First-principles data

Compound  Space group  Functional  Result
LiSrPb  P-6m2, No. 187  DFT-r2SCAN  energy of formation -0.6 eV/atom
TiRhCoAl  P4mm, No. 99  DFT-PBE  density of states within about 0.2 eV of the Fermi level 0.658 states/eV per atom; mean Fermi velocity 2.602 10⁵ m/s; Drude plasma energy (mean over directions) 3.238 eV; Drude plasma energy (in the basal plane) 3.674 eV; resistivity times mean free path, ρλ (mean over directions) 14.71 10⁻¹⁶ Ω m²; resistivity times mean free path, ρλ (in the basal plane) 11.26 10⁻¹⁶ Ω m²